Formula	Space group	Theory	σ_abs/V for a small spherical nanoparticle in water at λ = 400–700 nm [μm²/μm³]	σ_abs/V for a small spherical nanoparticle in water at λ = 700–1350 nm [μm²/μm³]
Ca2Pd2Cd	Immm	r²SCAN	30	7.5
BaPt2GeSb	P2_1/m	r²SCAN	26	6.3
Sc2Ru2C3	C2/m	r²SCAN	16	6.9
LaRu2As2	I4/mmm	r²SCAN	15	7.1
LaCu6In6	Immm	r²SCAN	14	4.1
Mo2FeGaN	P4/mmm	r²SCAN	13	4.4
TiPtCu2Zn	P2_1/m	r²SCAN	12	4.0
YbIn3	Pm-3m	r²SCAN	9.9	2.1